Lu₂GeO₅ [Pnma], temperature: 600 K by DFT (r2SCAN) -> κ_L,a 3.6 W m-1 K-1, lattice thermal conductivity along [010] 6.0 W m-1 K-1, c-axis phonon thermal conductivity k_ph 3.8 W m-1 K-1
BiYO₃ [R3̄] by DFT (r2SCAN) -> number of electrons in occupied 2p states per O atom 5.0, occupied O 2p band centre relative to the VBM -2.31 eV
ZnLaCsSe₃ [Cmcm] by r2SCAN+rVV10 -> principal component of the electric field gradient at the cesium site 3.08 ×10²¹ V/m², Cs-site field-gradient asymmetry parameter 0.92, absolute value of the nuclear quadrupole coupling constant of cesium 0.255 MHz, Cs NQR frequency ν_NQR (highest line) 0.050 MHz, principal component of the electric field gradient at the lanthanum site 5.36 ×10²¹ V/m², La-site field-gradient asymmetry parameter 0.13
TiN(100)/NaInSe₂(011̄2) interface by r2SCAN+rVV10 (remark: this method failed a lab check: work of separation) -> interfacial work of separation 0.639 J m-2
SnAl₄Au₃Ac₂ [P4̄m2] by DFT (r2SCAN) -> DOS at the Fermi level 0.34 per eV per atom
LaRh2As2 [I4/mmm] by DFT (r2SCAN) -> cell volume per atom 19.1 Å³/atom
FeBa₂SbO₆ [Fm3̄m], temperature: 600 K by r2SCAN+U -> median mean free path of heat-carrying phonons 16 nm, median phonon group velocity (heat-carrying modes) 3.3 km/s, median lifetime of heat-carrying phonons 4.5 ps
In₅Pt₃Sc₂ [Cmc2₁] by DFT (r2SCAN) -> total DOS at the Fermi energy calculated with SOC 0.51 per eV per atom
ordered Ba₀.₇₅Sr₀.₂₅CoO₃ [Pmm2] by r2SCAN+U -> largest on-site spin moment (sphere-integrated) 0.97 μ_B, energy of the lowest competing magnetic order relative to the lowest altermagnetic order -36 meV per magnetic atom
Ag₃BaSi [P4/nmm] by DFT (r2SCAN) (remark: metallic, and in good metals electrons carry most of the heat) -> bulk/shear modulus ratio 2.77, longitudinal speed of sound 3.61 km/s, transverse sound velocity 1.78 km/s, average acoustic velocity 2.00 km/s, Debye temperature T_D 209 K, κ_ph,min 0.49 W m-1 K-1
MoN(112̄0)/Ru(101̄1) interface by r2SCAN+rVV10 -> interfacial work of separation 5.01 J m-2, shortest interatomic distance across the interface 2.04 Å, Φ(MoN) − Φ(Ru) -0.95 eV
CuMgP2O7 [P21/c] by DFT (r2SCAN) -> electron m* (∥ b) 16 m_0
In₃Ca₄Ge [P4/mmm] by DFT (r2SCAN) -> DOS at the Fermi level 0.43 per eV per atom
trigonal elemental selenium [P3₁21], native selenium interstitial, defect formation energy minimized over growth conditions by r2SCAN+rVV10 with HSE06 band edges (remark: further charges may be stable) -> defect formation energy of the 0 charge state for E_F at the valence band edge 0.94 eV
Ir₃Cu₃S₈ [R3̄m] by DFT (r2SCAN) -> G 38.0 GPa, elastic modulus 103 GPa, transverse contraction ratio 0.35, mass density 7.16 g/cm^3, bulk modulus 114 GPa, elastic anisotropy index Aᵁ 0.38
OsLaRa₂O₆ [Fm3̄m] by hybrid DFT (HSE06) (remark: not the ground state) -> minimum optical phonon frequency ω_min at the Γ point (imaginary modes negative) 49.45 cm^-1
3R-copper aluminum dioxide, [0001] axis strained uniaxially by +2% by hybrid DFT (HSE06) -> computed energy band gap 3.28 eV
KUS3 [Pm-3m] by hybrid DFT (HSE06) -> computed lowest direct bandgap 1.60 eV
Cr3Si-type trimolybdenum silicide by DFT (r2SCAN) -> mass density 9.00 g/cm^3, signed distance to the hull of all other phases (positive above) -63 meV/atom, atomization energy per atom 5.72 eV/atom, DOS(E_F) 0.44 per eV per atom [observed: density 8.97 g/cm³ (A15, from lattice constants, X-ray)]
ordered Lu₂Hf₀.₅Ti₁.₅O₇ [Cc] by r2SCAN+U -> cell volume per atom 11.9 Å³/atom
La₂CSe [R3̄m] by DFT (r2SCAN) -> enthalpy of formation -1.23 eV/atom
BaRhB₂O₆ [R3̄] by DFT (r2SCAN) -> rms vibrational amplitude of barium in the c direction at 298 K 0.085 Å, u_rms,⊥c(Ba, 298 K) 0.097 Å, rms vibrational amplitude of rhodium in the c direction at 298 K 0.079 Å, u_rms,⊥c(Rh, 298 K) 0.056 Å, rms vibrational amplitude of boron in the c direction at 298 K 0.088 Å, u_rms,⊥c(B, 298 K) 0.072 Å
C₄H₄BrCsN₂O₃ [P2₁/c] by r2SCAN+rVV10 -> hole effective mass perpendicular to the bc plane 9.4 m_0, m_h* (∥ b) 18 m_0, c-axis hole effective mass 40 m_0
ZrAg₂KCsS₄ [P2] by PET-OMat-S (machine-learned potential) -> cell volume per atom 29.2 Å³/atom
wurtzite gallium mononitride [P6₃mc], silicon-on-gallium substitution complexed with a calcium-on-gallium substitution by hybrid DFT (HSE06) -> binding energy E_b (Ca_Ga⁰ + Si_Ga⁺ -> (Ca_Ga-Si_Ga)⁺, > 0 is attractive) 0.38 eV, binding energy E_b (Ca_Ga⁻ + Si_Ga⁺ -> (Ca_Ga-Si_Ga)⁰, > 0 is attractive) 0.66 eV
Cu₂BaAs₄ [Fddd] by DFT (r2SCAN) -> CIELAB lightness L* 71, a* -2, CIELAB b* (+ yellow, − blue) 3, CIELAB chroma C* 3
Sc(0001)/BaO(001) by r2SCAN+rVV10 (remark: this method failed its lab check) -> interfacial work of separation 1.61 J m-2, adhesion work (no more than twice the surface energy of the metal) 1.61 J m-2, contact angle (CA) 86 deg
GaCuPt₂ [Cmmm] by DFT (r2SCAN) -> C44 78.4 GPa, C55 54.7 GPa, C66 85.0 GPa
Nb₂CoBaO₈ [P1̄] by r2SCAN+U -> C44 34.5 GPa, C55 34.3 GPa, C66 36.1 GPa, C14 -8.6 GPa, C15 17.5 GPa, C16 14.2 GPa
EuCoGe3 [I4mm] by DFT (r2SCAN) -> G 52 GPa, elastic modulus 131 GPa
TlCsGeOSe₂ [C2/m] by hybrid DFT (HSE06) -> computed energy band gap 2.88 eV
Ba₅As₄ [Cmce] by r2SCAN+rVV10 shifted to the HSE06 gap -> static index of refraction (electronic only) 2.95, ion-clamped dielectric constant 8.68, refractive index n (λ = 589 nm) 3.63, long-wavelength birefringence 0.023, double refraction for 589 nm light 0.241, direct absorption onset at α = 1 μm⁻¹ 1.56 eV